Simulation summary

| formula | symmetry | method | result |
|---|---|---|---|
| Cd3In2S6 | R3 | r2SCAN+rVV10 | conduction-band effective mass parallel to the ab plane 0.23 mₑ; c-axis electron effective mass 0.20 mₑ |
| CaCl3FTl2 | Immm | r2SCAN+rVV10 | electron effective mass along a 0.29 mₑ; effective mass of electrons along the crystallographic b axis 0.44 mₑ; c-axis electron effective mass 41 mₑ |
| B5LiNa2O14P2 | P21/m | DFT-r2SCAN | effective mass of electrons along the crystallographic b axis 0.56 mₑ; me* (2° from [10−1]) 0.72 mₑ; effective mass of electrons in the [101] direction 0.74 mₑ |
| K2MnPo2 | Ibam | r2SCAN+rVV10 | electron effective mass along a 0.29 mₑ; c-axis electron effective mass 0.31 mₑ; effective mass of electrons along the crystallographic b axis 0.31 mₑ |
| O8P2TiV | P1 | r2SCAN+U | me* (6° from [110]) 21 mₑ; me* (4° from [1−10]) 33 mₑ |
| F11FeNaZr2 | C2/m | r2SCAN+U | c-axis electron effective mass 3.5 mₑ; me* (⊥ bc) 8.4 mₑ |
| ClI4Rb5 | Immm | r2SCAN+rVV10 | c-axis electron effective mass 0.36 mₑ; effective mass of electrons along the crystallographic b axis 0.36 mₑ; electron effective mass along a 0.38 mₑ |
| Ce2Cs3PuTe6 | C2/m | r2SCAN+rVV10 | effective mass of electrons along the crystallographic b axis 25 mₑ |